Computed values

Within r2SCAN+rVV10, Y<sub>8</sub>Ge<sub>3</sub>Te<sub>4</sub>Se in R-3m, rhombohedral is found to have a magnetic moment of 0.00 μB per formula unit.
Within r2SCAN meta-GGA, AgY<sub>2</sub>Ge<sub>2</sub> in C2/m, monoclinic is found to have a magnetic moment of 0.53 μB per formula unit.
Within r2SCAN meta-GGA, Pt<sub>2</sub>Mg<sub>3</sub>H<sub>2</sub> in I4/mmm, tetragonal is found to have a magnetic moment of 0.00 μB per formula unit.
Within r2SCAN meta-GGA, MgMnTe2 in P-4m2 (remark: not the ground state) is found to have a magnetic moment of 5.0 μB per formula unit.
TiTa3Cr8 in R3m was studied in r2SCAN meta-GGA, where its magnetic moment equals 0.00 μB per formula unit.
Co<sub>4</sub>Fe in R-3m, rhombohedral was studied in r2SCAN meta-GGA, where its magnetic moment equals 10.02 μB per formula unit.
coesite (SiO<sub>2</sub>) was studied in r2SCAN meta-GGA, where its magnetic moment equals 0.00 μB per formula unit.
In<sub>4</sub>Zn<sub>5</sub>As<sub>4</sub>Te<sub>5</sub> in Imm2, orthorhombic was studied in r2SCAN+rVV10, where its magnetic moment equals 0.00 μB per formula unit.
Ca2NiGaO5 in Ima2 was studied in r2SCAN meta-GGA, where its magnetic moment equals 1.00 μB per formula unit.
Within DFT-LDA, CrSiTe<sub>3</sub> in R-3, rhombohedral is found to have a magnetic moment of 3.0 μB per formula unit.
Within SCAN, NiPt<sub>2</sub>Fe in P4/mmm, tetragonal is found to have a magnetic moment of 5.19 μB per formula unit.
RbZnFeF6 in Imma was studied in r2SCAN meta-GGA, where its magnetic moment equals 0.00 μB per formula unit.